First-principles data

1. MgZnTi2O6 (R3): PBE unit cell volume (hexagonal axes) 317.9 Å³, number of formula units Z 3, volume per atom 10.60 Å³
2. TiMoInC (P63mc): WC unit cell volume 114.9 Å³, number of atoms in the cell 8, volume per atom 14.36 Å³
3. rock-salt lanthanum monotelluride (Fm-3m): MS2 unit cell volume (8 atoms) 265.2 Å³
4. Rb2PbSn2Se4 (C2/m): PET-OMat-S (machine-learned potential) unit cell volume (Z = 2) 617.2 Å³
5. YPd2Al3 (P6/mmm): r²SCAN unit cell volume (Z = 1) 105.1 Å³, volume per atom 17.51 Å³
6. TiTaZn4 (P4/mmm): HSE06 unit cell volume (Z = 1) 91.74 Å³, volume per atom 15.29 Å³
7. Ga2Si2O7 (C2/m): r²SCAN unit cell volume 228.6 Å³, number of atoms in the cell 22
8. ZrCoGe (Pnma): PBEsol unit cell volume 180.4 Å³, number of formula units Z 4, volume per atom 15.03 Å³
9. TiVF6 (R-3): r2SCAN+U unit cell volume (hexagonal axes) 332.4 Å³, number of formula units Z 3
10. HfZrAg2 (P4mm): PET-OMAD-S (machine-learned potential) unit cell volume 76.34 Å³, number of formula units Z 1
11. zinc-blende gallium antimonide: PBE unit cell volume 240.1 Å³, number of formula units Z 4
12. Na2LiAu3C6 (R32): PBEsol unit cell volume (hexagonal axes, Z = 3) 693.6 Å³
13. Mg3Ti4Nb2N9 (I41/a): r²SCAN unit cell volume (Z = 8) 1420 Å³
14. Li7GaNb2O10 (P-1): r²SCAN unit cell volume 181.2 Å³, number of atoms in the cell 20
15. RuSn2 (I4/mcm): PET-OMat-S (machine-learned potential) unit cell volume (Z = 4) 241.1 Å³
16. KLaCrO3 (Imm2): MACE-MPA-0 (machine-learned potential) (remark: not the ground state) unit cell volume 188.5 Å³, number of formula units Z 2
17. ordered WGe0.5Si0.5 (P-6m2): PET-MAD-S 1.6 (machine-learned potential) unit cell volume 61.58 Å³, number of atoms in the cell 4
18. SmGa2 (P6/mmm): r²SCAN unit cell volume 65.10 Å³, number of atoms in the cell 3
19. HfW2CN2 (P3m1): revTPSS unit cell volume 64.48 Å³, number of formula units Z 1
20. KAgH2F4 (I422): mBEEF unit cell volume (16 atoms) 205.3 Å³
21. Ni2In-type MnFeGe (P63/mmc): MACE-MPA-0 (machine-learned potential) unit cell volume (Z = 2) 74.80 Å³, volume per atom 12.47 Å³
22. 4H-SiC (P63mc): LDA unit cell volume (8 atoms) 80.60 Å³
23. WTcCl6 (P-31m): r2SCAN+U+rVV10 unit cell volume (Z = 2) 370.9 Å³
24. BaSrHf2O6 (Fm-3m): LDA unit cell volume 547.8 Å³, number of atoms in the cell 40
25. rhombohedral LaAlO3 (R-3c): PET-MAD-S 1.6 (machine-learned potential) unit cell volume (hexagonal axes) 324.0 Å³, number of atoms in the cell 30
26. BaMgPd2 (R-3m): MACE-MPA-0 (machine-learned potential) unit cell volume (hexagonal axes) 308.0 Å³, number of atoms in the cell 12
27. Mg4CdTe5 (R3m): r²SCAN unit cell volume (hexagonal axes) 1022 Å³, number of formula units Z 3
28. VWN2 (P-3m1): PET-OMat-S (machine-learned potential) unit cell volume (4 atoms) 37.98 Å³, volume per atom 9.494 Å³
29. ordered ZnTe0.25Se0.75 (P-43m): PBE unit cell volume 199.4 Å³, number of atoms in the cell 8
30. In3GaAl2N6 (Cm): PBEsol unit cell volume (Z = 2) 313.5 Å³, volume per atom 13.06 Å³
31. NaAlO2 (P41212): r²SCAN unit cell volume (16 atoms) 198.4 Å³, volume per atom 12.40 Å³
32. Ti3Co13 (P-6m2): MACE-MPA-0 (machine-learned potential) unit cell volume 184.8 Å³, number of atoms in the cell 16